- La1 Li1 Y2 in R3̄m: r2SCAN meta-GGA total magnetization 0.26 μB per formula unit
- Cs2 F6 Sc1 Tl1 in Fm3̄m: r2SCAN+rVV10 total spin moment per formula unit 0.00 μB